ordered Ga$_{0.5}$Al$_{0.5}$Se$_{0.5}$S$_{0.5}$ (space group P3m1, No. 156)
functional: r²SCAN+rVV10
d$_{NN}$(Al–S): 2.33 Å
d$_{NN}$(Ga–Se): 2.44 Å

Pb(HF)$_{2}$(AsF$_{6}$)$_{2}$ (space group P-1, No. 2)
functional: r²SCAN+rVV10
d$_{NN}$(H–F): 0.95 Å
d$_{NN}$(As–F): 1.70 Å
d$_{NN}$(Pb–F): 2.49 Å

Sr$_{5}$Au$_{4}$Ge (space group P4/mmm, No. 123)
functional: r2SCAN
d$_{NN}$(Sr–Au): 3.28 Å
d$_{NN}$(Sr–Ge): 3.31 Å

LaCrSbO$_{6}$ (space group Cc, No. 9)
functional: r²SCAN+U
d$_{NN}$(Cr–O): 1.84 Å
d$_{NN}$(Sb–O): 1.96 Å
d$_{NN}$(La–O): 2.41 Å

La$_{3}$RhIr (space group C2/m, No. 12)
functional: r2SCAN
d$_{NN}$(La–Ir): 2.83 Å
d$_{NN}$(La–Rh): 2.86 Å

CaBi$_{2}$RuO$_{6}$ (space group C2, No. 5)
functional: r2SCAN
d$_{NN}$(Ru–O): 1.95 Å
d$_{NN}$(Bi–O): 2.18 Å
d$_{NN}$(Ca–O): 2.25 Å

La$_{3}$MgAlTe$_{7}$ (space group P6$_{3}$, No. 173)
functional: r²SCAN+rVV10
d$_{NN}$(Al–Te): 2.59 Å
d$_{NN}$(Mg–Te): 2.94 Å
d$_{NN}$(La–Te): 3.22 Å

Sr$_{3}$CuNb$_{2}$O$_{9}$ (space group C2/m, No. 12)
functional: r2SCAN
d$_{NN}$(Nb–O): 1.89 Å
d$_{NN}$(Cu–O): 1.95 Å
d$_{NN}$(Sr–O): 2.57 Å